DFT results

* YFeCo in Imma: GAM net moment per formula unit 3.24 μB
* Hf2Zr4TiNbO16 in Imm2: PBEsol net moment per formula unit 0.32 μB
* BaCaCdBiAs in Cmc2_1, No. 36: HSE06 net moment per formula unit 0.00 μB
* KMnAs in P4/nmm, No. 129: r2SCAN net moment per formula unit 0.00 μB
* CsLaV2O7 in P4/mmm, No. 123: PBE+U net moment per formula unit 0.00 μB
* Al2CrV2O11 in Cm, No. 8: r2SCAN net moment per formula unit 0.00 μB
* VHfSSe3 in P3m1, No. 156: LDA (remark: another spin order may be lower) net moment per formula unit 0.88 μB
* Li2CaPaF8 in I-4: r2SCAN net moment per formula unit 1.00 μB
* Sc2Al in P6_3/mmc, No. 194: revPBE net moment per formula unit 0.00 μB
* Pt3Se4 in R-3m, No. 166: rev-vdW-DF2 net moment per formula unit 0.00 μB
* Co3Rh2PtNi2 in Cm, No. 8: HSE06 (remark: another spin order may be lower) net moment per formula unit 10.12 μB
* Pt4PdNi5 in P4/mmm, No. 123: HSEsol net moment per formula unit 7.22 μB
* HgGa2S4 in I-4, No. 82: HSE06+D3 net moment per formula unit 0.00 μB
* ScMnPdPt in Pmmm: r2SCAN net moment per formula unit 0.00 μB
* ZrAl4 in P4/nmm, No. 129: r2SCAN net moment per formula unit 0.00 μB
* LiFePt2 in Cmmm, No. 65: r2SCAN net moment per formula unit 0.00 μB
* BaGdF5 in C2/c: r2SCAN net moment per formula unit 7.0 μB
* BaSrScGaSnO3 in P4/nmm, No. 129: PBEsol net moment per formula unit 0.00 μB
* KLiNp2Te4 in Cmcm: r2SCAN+rVV10 net moment per formula unit 8.0 μB
* alpha-GeSe: vdW-DF-cx net moment per formula unit 0.00 μB
* WReS4 in P-6m2, No. 187: rev-vdW-DF2 net moment per formula unit 0.49 μB
* Ba3Ta2VO9 in P-3m1: r2SCAN (remark: other calculations of this phase find no net moment) net moment per formula unit 3.0 μB
* AlRuO4 in P-42_1m, No. 113: r2SCAN net moment per formula unit 0.00 μB
* Ba3MgSi2O8 in Fd-3, No. 203: r2SCAN net moment per formula unit 0.00 μB